Simulation summary

Compound & Symmetry & Theory & Remark & Total moment μ$_{tot}$ [μB per formula unit] \\
\hline
orthorhombic W$_{3}$Mn & No. 65 & HISS & another spin order may be lower & 3.26 \\
tetragonal NbCoGa$_{2}$ & No. 123 & optB86b-vdW+SOC & - & 0.30 \\
rhombohedral CoAgCu$_{2}$ & No. 166 & DFT-PBEsol & another spin order may be lower & 1.56 \\
trigonal Bi$_{4}$SnTe$_{7}$ & No. 164 & r²SCAN+rVV10 & - & 0.00 \\
Fe3Co2Al & P4/mmm & DFT-PBE & - & 10.37 \\
monoclinic Pt$_{2}$CrTiO$_{6}$ & No. 6 & r²SCAN+U & - & 0.01 \\
hexagonal RuAu$_{3}$ & No. 187 & DFT-PBEsol & another spin order may be lower & 1.09 \\
tetragonal BaLaAl$_{6}$ & No. 129 & DFT-r2SCAN & the magnetic order is undecided & 0.00 \\
monoclinic RbCrV$_{2}$O$_{7}$ & No. 13 & r²SCAN+U & - & 3.00 \\
tetragonal CoNi$_{4}$Ga$_{6}$ & No. 123 & DFT-r2SCAN & - & 0.00 \\
Mn3NiN & P-4m2 & AM05 & - & 0.01 \\
VSi & F-43m & DFT-PBEsol & another spin order may be lower & 0.57 \\